Computed values

At the DFT-r2SCAN level, PbSnO4 (P2/c) shows an atomic volume of 12.8 Å³ per atom.
According to DFT-PBEsol, Ba2CaV2O8 (R-3m) (remark: doubtful) has a directional harmonic mean hole mass ⟨1/mh*⟩⁻¹ of 2.968 mₑ.
At the DFT-r2SCAN level, CeEuCoH6 (F-43m) shows an E_above_hull of 17 meV/atom, a cohesive energy of the solid of 3.34 eV/atom and a density of 6.25 g cm⁻³.
At the r2SCAN+rVV10 level, CrTi2S6 (C2/m) shows a net spin moment of 0.26 μB/atom.
At the DFT-r2SCAN level, Zr6CN3 (R3) (remark: metallic, and in good metals electrons carry most of the heat) shows a Pugh's ratio B/G of 1.80, a vl of 7.15 km s⁻¹, a shear sound velocity of 4.04 km s⁻¹, an average sound velocity of 4.49 km s⁻¹, a TD of 546 K and a glass limit of κ_lat of 1.4 W/(m·K).
According to DFT-r2SCAN, Pa4N5Te3 (P4/nmm) has a formation energy of -1.77 eV/atom.
According to DFT-HSE06, Ca2BiCl (R-3m) has a calculated energy band gap of 1.05 eV.
According to DFT-r2SCAN, Mg4ZnTe5 (I-4m2) has a density of 4.071 g cm⁻³, a mean nearest-neighbour (NN) spacing of 2.759 Å, a cell length a of 4.511 Å, a unit-cell parameter c of 32.09 Å and a ⟨dNN⟩ (Te site, 4-fold coordination) of 2.769 Å.
According to r2SCAN+rVV10, RbCrGeSe3 (P21/m) has a magnetisation μ0M of 0.22 T.
According to rSCAN, CdSe (Fm-3m) has an average electron speed at the Fermi level of 3.205 10⁵ m/s.
According to DFT-r2SCAN, a neutral O interstitial in Zr8CN7 (P4/mmm) (32-atom cell, from the pure elements) has an E_form of -0.38 eV.
At the r2SCAN+D4 level, the (021) surface of Sb4TeS5 (Pmn21) shows a surface energy of 0.21 J/m2.